First-principles data

Q: What does r2SCAN+U give for B at an interstitial site in La9Ni5O19 (#42)?
A: The relaxation volume Ω_rel of an interstitial boron atom is 11.1 Å^3 and the M_tot(host cell + one B atom) − M_tot(host cell) is 2.34 μ_B.